Calculations on Cd1 S1 Se1 (P2₁3) with r2SCAN meta-GGA yield a net moment per formula unit of 0.00 μB.

Calculations on ZnMoTeO6 (P21212) with HSE06 hybrid DFT yield a net moment per formula unit of 0.00 μB.